First-principles data

HfCuZn2 (F-43m)
functional: r2SCAN
volume of the unit cell (Z = 4): 238.6 Å³

GaBP2 (P-6m2)
functional: LDA
volume of the unit cell: 77.57 Å³
number of formula units Z: 1

beta-germanium nitride
functional: PBE
cell volume V: 178.1 Å³
number of atoms in the cell: 14

Nb6Co7 mu phase
functional: PET-OMat-S (machine-learned potential)
unit cell volume (hexagonal axes): 536.9 Å³
number of formula units Z: 3